compound  space group  case  theory  remark  result
Y2PdO4  Pbca  -  r2SCAN meta-GGA  -  vib. entropy (50 K) 9.1 J/(mol K); vib. entropy (100 K) 35.7 J/(mol K); vib. entropy (200 K) 95.2 J/(mol K); vib. entropy (298 K) 145.6 J/(mol K); vib. entropy (600 K) 253.4 J/(mol K); vib. entropy (1000 K) 339.5 J/(mol K)
Pt2RhNi  Cmmm, No. 65  -  r2SCAN meta-GGA  -  energy above the ground-state hull 1 meV per atom; cohesion energy 5.46 eV atom⁻¹; electronic density of states at the Fermi level N(E_F) 0.92 per eV per atom; bare electronic specific heat coefficient γ 8.72 mJ/(mol K²); crystallographic density D_x 16.41 g/cm³; formation energy per atom including spin-orbit coupling -0.089 eV atom⁻¹
Ba3CrZr2O9  C2/m  -  r²SCAN+U  -  vib. entropy (50 K) 24 J/(mol K); vib. entropy (100 K) 90 J/(mol K); vib. entropy (200 K) 231 J/(mol K); vib. entropy (298 K) 344 J/(mol K); vib. entropy (600 K) 578 J/(mol K); vib. entropy (1000 K) 762 J/(mol K)
NbTaCN  Pmn21, No. 31  -  PBEsol+DMFT  -  γ 3.148 mJ/(mol K²)
CuTiSc  P4/nmm, No. 129  -  r2SCAN meta-GGA  -  energy above the ground-state hull 82 meV per atom; cohesion energy 4.30 eV atom⁻¹; electronic density of states at the Fermi level N(E_F) 1.16 per eV per atom; bare electronic specific heat coefficient γ 8.22 mJ/(mol K²); crystallographic density D_x 4.99 g/cm³
NiPbF6  R-3, No. 148  -  r²SCAN+U  -  vib. entropy (50 K) 19.2 J/(mol K); vib. entropy (100 K) 62.4 J/(mol K); vib. entropy (200 K) 144.0 J/(mol K); vib. entropy (298 K) 207.2 J/(mol K); vib. entropy (600 K) 335.2 J/(mol K); vib. entropy (1000 K) 434.4 J/(mol K)
Hf2BN  Cmcm, No. 63  -  r2SCAN meta-GGA  -  energy above the ground-state hull 63 meV per atom; cohesion energy 7.27 eV atom⁻¹; electronic density of states at the Fermi level N(E_F) 0.24 per eV per atom; bare electronic specific heat coefficient γ 2.28 mJ/(mol K²); crystallographic density D_x 12.91 g/cm³; formation energy per atom including spin-orbit coupling -1.343 eV atom⁻¹
samarium monoaluminate (SmAlO3)  Pnma, No. 62  -  harmonic phonons in HSE06 (as a correction to r²SCAN's)  -  lattice vibrational entropy at 298 K from HSE06 harmonic phonons 84.5 J/(mol K); C_V (298 K, harmonic, HSE06) 91.0 J/(mol K); upper-to-lower edge frequency ratio of the lowest phonon band gap (HSE06, 1 if no gap) 1.1; maximum HSE06 phonon frequency at Γ (no NAC) 759 cm^-1; HSE06 imaginary soft-mode frequency (most negative value, 0 if none) 0 cm^-1; lowest HSE06 optical phonon frequency at Γ (negative if imaginary) 90 cm^-1
CuB3SeS3  C2/m  -  r²SCAN, harmonic, at constant volume  -  harmonic vibrational heat capacity at 298 K calculated with r2SCAN 144.8 J/(mol K)
V2SnPtSe8  C2/m, No. 12  two-dimensional (2D) nanosheet, N = 2 layers  PBEsol+DMFT  doubtful: the cells may differ in a second way, such as a distortion that only some of them made, so their differences needn't come from the stated change  γ 49.54 mJ/(mol K²)
Ni4Pd4Pt (100)  I4/mmm, No. 139  8.0 Å thick film  PBEsol+DMFT  -  γ 94.41 mJ/(mol K²)
Ga3PtMg2  P63/mmc, No. 194  -  r2SCAN meta-GGA  -  energy above the ground-state hull 17 meV per atom; cohesion energy 3.41 eV atom⁻¹; electronic density of states at the Fermi level N(E_F) 0.21 per eV per atom; bare electronic specific heat coefficient γ 2.94 mJ/(mol K²); crystallographic density D_x 7.53 g/cm³; formation energy per atom including spin-orbit coupling -0.467 eV atom⁻¹
SmKHP3O10  P-1, No. 2  -  r2SCAN meta-GGA  -  vib. entropy (50 K) 26 J/(mol K); vib. entropy (100 K) 82 J/(mol K); vib. entropy (200 K) 189 J/(mol K); vib. entropy (298 K) 278 J/(mol K); vib. entropy (600 K) 483 J/(mol K); vib. entropy (1000 K) 664 J/(mol K)
CoN  F-43m  -1% biaxial strain in the (110) plane  PBEsol+DMFT  -  γ 5.156 mJ/(mol K²)
RhNiLaP2  P4/nmm, No. 129  -  r2SCAN meta-GGA  -  energy above the ground-state hull 5 meV per atom; cohesion energy 5.31 eV atom⁻¹; electronic density of states at the Fermi level N(E_F) 0.29 per eV per atom; bare electronic specific heat coefficient γ 3.35 mJ/(mol K²); crystallographic density D_x 7.51 g/cm³
GaRh  P213, No. 198  -  PBEsol+DMFT  doubtful: the average over energy may be far from the value at the Fermi level itself, and can even change the other way  γ 0.800 mJ/(mol K²)